Simulation summary

Crystal, Space group, Theory, ΔEf [eV atom⁻¹]
MoRuAl, I4mm, PBEsol, -0.37
AgTlCsBr₆, C2, r2SCAN+rVV10, -0.79